First-principles data

CaLaNi<sub>2</sub>Pb<sub>2</sub> (P-3m1, trigonal) / HISS / DOS near E<sub>F</sub> (about ±0.2 eV) 0.539 states/eV per atom